{"compound": "EuPdH3", "space_group": "Pm-3m", "method": "r²SCAN", "m(Eu) [μ_B]": 6.74}
{"compound": "In2GaAl2N5", "space_group": "R3m", "system": "uniaxial strain ∥ [1-100]: -1%", "method": "GGA-PBEsol", "lowest zone-centre optic mode frequency (negative when imaginary) [cm-1]": 59.83}
{"compound": "Hg3UBr6", "space_group": "Pnnm", "method": "r²SCAN+rVV10", "number of 5d electrons per mercury atom in filled states": 10, "centroid of the occupied Hg 5d PDOS (E_F = 0) [eV]": -6.32, "number of 6d electrons per uranium atom in filled states": 2.6, "number of 5f electrons per uranium atom in filled states": 2.8, "centroid of the occupied U 5f PDOS (E_F = 0) [eV]": -1.95, "number of 4p electrons per bromine atom in filled states": 5.2}
{"compound": "Li2GdScF8", "space_group": "I-4", "method": "r²SCAN", "magnetic polarization J [T]": 0.60}
{"compound": "PbGeSi6", "space_group": "R3m", "method": "LDA", "remark": "doubtful: it includes the strain energy of another functional's geometry", "E_f [eV atom⁻¹]": 0.17}
{"compound": "Ca2Cu3Si", "space_group": "P63/mmc", "method": "r²SCAN", "ρλ figure of merit along the worst transport axis [×10⁻¹⁶ Ω m²]": 20.1}
{"compound": "Sr2CoO4", "space_group": "Cmce", "method": "r²SCAN+U", "EFG V_zz (Sr) [×10²¹ V/m²]": -1.18, "quadrupole asymmetry parameter for strontium": 0.00, "absolute value of eQV_zz/h at the strontium nucleus [MHz]": 8.73, "maximum strontium nuclear quadrupole resonance (NQR) frequency [MHz]": 1.46, "EFG V_zz (Co) [×10²¹ V/m²]": 9.51, "quadrupole asymmetry parameter for cobalt": 0.35}
{"compound": "ScInS2", "space_group": "R-3m", "method": "r²SCAN", "K/G": 1.78, "longitudinal wave velocity [km/s]": 4.74, "shear-wave speed c_s [km/s]": 2.68, "v_m [km/s]": 2.99, "θ_D [K]": 314, "theoretical minimum κ_L [W m⁻¹ K⁻¹]": 0.70}
{"compound": "Cmce P(010) grown on F-43m GaAs(110)", "method": "r²SCAN+rVV10", "work of separation per unit area [J m-2]": 0.27, "minimum distance across the interface d_min [Å]": 3.43, "interfacial dipole shift [eV]": 0.09}
{"compound": "La5CoSn", "space_group": "P4/mmm", "system": "(001) plane strained biaxially by -2.4%", "method": "LDA", "average DOS within approximately ±0.2 eV of the Fermi level [states/eV per atom]": 1.163, "direction-averaged in-plane stress σ_ip (positive for tension) [GPa]": -1.992}
{"compound": "PtZr2S3Se3", "space_group": "R3", "method": "LDA", "cell volume per atom [Å³/atom]": 21.3}
{"compound": "BaCa2Br6", "space_group": "P-31m", "method": "r²SCAN+rVV10", "shear modulus μ [GPa]": 8, "elastic modulus [GPa]": 21}